Simulation summary

Cd2AuPuO6 in C2/m was studied in r2SCAN+U, where its occupation n_5f per Pu atom equals 4.9, its VBM-referenced center of mass of the occupied Pu 5f partial DOS equals -1.68 eV, its occupation n_2p per O atom equals 4.9 and its VBM-referenced center of mass of the occupied O 2p partial DOS equals -3.20 eV.